MgAu2CoC (P4/mmm) by MS2 (remark: another spin order may be lower) → total spin moment 1.53 μB per formula unit